orthorhombic Au3Zr in Pmmn, #59 (-3% biaxial strain in the (010) plane) was studied in HSE, where its N(E) within ~0.2 eV of EF equals 0.383 states/eV per atom, its E_strain equals 19.06 meV per atom and its average in-plane stress (σxx + σyy)/2 (tensile > 0) equals -5.183 GPa. Within r2SCAN+rVV10, cubic Y2GeSe4 in Fd-3m, #227 is found to have a phonon contribution to the Helmholtz free energy (T = 50 K) of 23 meV per atom, a phonon contribution to the Helmholtz free energy (T = 100 K) of 17 meV per atom, a phonon contribution to the Helmholtz free energy (T = 200 K) of -7 meV per atom, a phonon contribution to the Helmholtz free energy (T = 298 K) of -43 meV per atom, a phonon contribution to the Helmholtz free energy (T = 600 K) of -198 meV per atom and a phonon contribution to the Helmholtz free energy (T = 1000 K) of -463 meV per atom. tetragonal Au3Mn2Mg in P4/mmm, #123 was studied in SevenNet-l3i5 (machine-learned potential) (remark: not the ground state; doubtful: it relaxed to a cell whose proportions differ from the given one's by over 8%), where its frequency of the lowest Γ-point optical mode (negative values denote imaginary frequencies) equals 37.45 cm^-1. tetragonal Sn3Pd4YLa2 in P-4m2, #115 was studied in r²SCAN, where its bare Drude plasma energy equals 3.09 eV, its minimum unscreened plasma energy over polarizations equals 2.03 eV, its position of the lowest plasmon resonance equals 12.42 eV, its localized surface plasmon resonance quality factor −ε1/ε2 at 633 nm equals 0.16, its αs (opaque sample) equals 47 % and its visible transmittance T_vis at a film thickness of 10 nm equals 37 %. Within GGA-PBEsol, a dilute Sr solute in Zr3Ru4Ga in P4/mmm is found to have an enthalpy of solution of Sr of 2.18 eV, a ΔH_sol(Sr) at saturation of 2.20 eV and a misfit volume of Sr of 13.0 Å³. Within r2SCAN+rVV10, orthorhombic TaNaK2Se2S2 in Fmm2, #42 is found to have an atomic volume of 27.7 Å³ per atom. Within r²SCAN, orthorhombic Sr2H3F in Pmc21, #26 is found to have a Vzz at the F nucleus of -1.43 ×10²¹ V/m² and a quadrupole asymmetry parameter for fluorine of 0.26. cubic CrMg6O8 in Fm-3m, #225 was studied in HSE, where its largest sphere-integrated Cr moment magnitude equals 1.69 μB. Within r2SCAN+rVV10 with HSE06 band edges, an In-on-Se antisite defect (In_{Se}) in tetragonal In2TeSe4 in I4/m, #87 (in the growth that favours it most) is found to have a formation energy ΔEf with the Fermi level at the center of the bandgap of 2.84 eV. Within GGA-PBEsol, Li3Ir8Ge5 in Pm-3m is found to have a D_calc of 15.31 g/cm^3, a formation energy with respect to competing phases of 52 meV per atom and a density of states at the Fermi energy of 0.25 per eV per atom. Within WC, tetragonal ordered Sc0.625In0.375N in P4mm, #99 is found to have a formation energy per atom of -1.22 eV atom⁻¹. Within GGA-PBEsol, Mn5Rh in Cmmm is found to have an atomic volume of 11.4 Å³ per atom. Within HSE, YCu3O4 in Pm-3n is found to have a computed smallest direct gap of 0.31 eV. Within r²SCAN, cubic indium in P4132, #213 is found to have a L* (CIELAB colour) of 96, a CIELAB a* of 0.00, a CIELAB b* (+ yellow, − blue) of 0.00 and a C* (CIELAB color) of 0.00. tetragonal Eu4Sb2O in I4/mmm, #139 was studied in PBEsol+SOC (remark: doubtful: the average over energy may be far from the value at the Fermi level itself, and can even change the other way), where its N(E) within ~0.2 eV of EF equals 1.634 states/eV per atom. Within r²SCAN, Ti4SnC2Te in P-6m2 is found to have a C 2p orbital occupancy per atom of 3.4, a band center ε_2p − EF of occupied C states of -3.62 eV, a Te 5s orbital occupancy per atom of 1.7, a band center ε_5s − EF of occupied Te states of -12.84 eV, a Te 5p orbital occupancy per atom of 4.4 and a band center ε_5p − EF of occupied Te states of -4.62 eV.